When CsBa2Cr2H11 (#139) is calculated with DFT (r2SCAN), the volume of the conventional unit cell (32 atoms) is 501.8 Å³.
When Na5CoO2Se (#123) is calculated with DFT (r2SCAN), the volume of the conventional unit cell is 171.5 Å³ and the number of formula units Z is 1.
When Sr2RhCoN (#123) is calculated with DFT (PBEsol), the volume of the conventional unit cell is 104.1 Å³ and the number of formula units Z is 1.
When Cs2NaLuCl6 double perovskite is calculated with CHGNet 0.3.0+D3(BJ) (machine-learned potential), the volume of the conventional unit cell (40 atoms) is 1197 Å³ and the volume per atom is 29.92 Å³.
We ran rev-vdW-DF2 on Al5P2As3 (#160) and found that its volume of the conventional unit cell (hexagonal axes) is 670.9 Å³, its number of formula units Z is 3 and its volume per atom is 22.36 Å³.
When Sr9Bi3N2 (#123) is calculated with r2SCAN+rVV10, the volume of the conventional unit cell is 435.7 Å³ and the number of atoms in the cell is 14.
We ran DFT (r2SCAN) on NaLiO (#62) and found that its volume of the conventional unit cell (12 atoms) is 116.9 Å³.
We ran DFT (r2SCAN) on FeInO3 (C2/m) and found that its volume of the conventional unit cell (20 atoms) is 252.0 Å³.
When CsBiF4 (#164) is calculated with hybrid DFT (HSE06), the volume of the conventional unit cell is 241.2 Å³ and the number of formula units Z is 2.
When La2Rh3CuP4 (P-4m2) is calculated with DFT (r2SCAN), the volume of the conventional unit cell is 169.9 Å³, the number of atoms in the cell is 10 and the volume per atom is 16.99 Å³.
When Ba4BiAsBr2 (#10) is calculated with r2SCAN+rVV10, the volume of the conventional unit cell (8 atoms) is 322.4 Å³.
When YPt3B (#99) is calculated with DFT (r2SCAN), the volume of the conventional unit cell (Z = 1) is 79.05 Å³.
We ran DFT (PBEsol) on Sr2TeSe (P4/mmm) and found that its volume of the conventional unit cell is 132.6 Å³ and its number of atoms in the cell is 4.
When V4Co5 (I4/mmm) is calculated with DFT (PBEsol), the volume of the conventional unit cell is 200.2 Å³ and the number of atoms in the cell is 18.
We ran r2SCAN+rVV10 on Ba8PdN2 (#12) and found that its volume of the conventional unit cell is 1110 Å³ and its number of formula units Z is 2.
We ran r2SCAN+rVV10 on Rb2GeAs2 (#72) and found that its volume of the conventional unit cell (20 atoms) is 658.0 Å³.
We ran DFT (PBE) on CuAsO2 (#99) (remark: doubtful: it relaxed to a cell whose proportions differ from the given one's by over 8%) and found that its volume of the conventional unit cell is 51.45 Å³ and its number of atoms in the cell is 4.
We ran DFT-LDA on HfCd (#129) and found that its volume of the conventional unit cell is 78.92 Å³, its number of atoms in the cell is 4 and its volume per atom is 19.73 Å³.
When Pb2ClF5 (#107) is calculated with hybrid DFT (HSE06), the volume of the conventional unit cell is 395.0 Å³ and the number of atoms in the cell is 16.
When Au3AlRh2S6 (#12) is calculated with PET-OMAD-S (machine-learned potential), the volume of the conventional unit cell (24 atoms) is 444.9 Å³.
When Zr2FeOs3 (#194) is calculated with DFT (PBE), the volume of the conventional unit cell is 195.8 Å³ and the number of formula units Z is 2.
We ran DFT (PBEsol) on Ce2SnO (P4/nmm) and found that its volume of the conventional unit cell is 187.1 Å³, its number of atoms in the cell is 8 and its volume per atom is 23.39 Å³.
We ran SevenNet-0 (machine-learned potential) on Hf2CB (P4/nmm) and found that its volume of the conventional unit cell (Z = 2) is 105.9 Å³.
We ran r2SCANh on NaCl-type MgTe and found that its volume of the conventional unit cell (8 atoms) is 210.3 Å³ and its volume per atom is 26.29 Å³.
When LiCa3Ru2Ga6 (#160) is calculated with DFT (r2SCAN), the volume of the conventional unit cell (hexagonal axes, 36 atoms) is 656.4 Å³.
We ran OFR2 on ZnNi3O4 (#223) and found that its volume of the conventional unit cell (16 atoms) is 147.5 Å³.
When LaAuPt2 (Cmcm) is calculated with DFT (PBEsol), the volume of the conventional unit cell is 326.5 Å³ and the number of atoms in the cell is 16.
When AgNiF5 (#15) is calculated with r2SCAN+U, the volume of the conventional unit cell (28 atoms) is 368.8 Å³.
When Mg2Zn5Se7 (#160) is calculated with PET-OMat-S (machine-learned potential), the volume of the conventional unit cell (hexagonal axes) is 1031 Å³ and the number of atoms in the cell is 42.
We ran PET-OMAD-S (machine-learned potential) on V4W4Sn (#44) and found that its volume of the conventional unit cell (Z = 2) is 269.7 Å³.
We ran DFT (r2SCAN) on L12 TiRh3 and found that its volume of the conventional unit cell is 55.76 Å³ and its number of formula units Z is 1.
When Zr6MnRu3Ga2O2 (R-3m) is calculated with DFT (PBEsol), the volume of the conventional unit cell (hexagonal axes, 84 atoms) is 1266 Å³.